First-principles data

Compound	Space group	Functional	E_F − E_V at the p-type doping limit [eV]	n-type doping limit (E_CBM − E_F) [eV]
Ta2NaKO6	Fm-3m	the study of doping limits (r2SCAN, against HSE06's band edges)	1.04	-0.86